DFT results

| crystal | symmetry | theory | result |
|---|---|---|---|
| K2TiO3 | Cmcm | r2SCAN meta-GGA | volume of the conventional unit cell (Z = 4) 379.9 Å³ |
| V2O5 | Fdd2 | r2SCAN+rVV10 | volume of the conventional unit cell 895.4 Å³; number of atoms in the cell 56 |